{"compound": "KHBr2", "space_group": "R-3m, no. 166", "system": "uniaxial strain ε = -1.2% along [1-100]", "method": "HSE06+BSE", "binding energy of the lowest direct exciton [eV]": 1.261, "energy of the lowest bright exciton [eV]": 4.368, "refractive index at 589 nm with excitons": 1.796}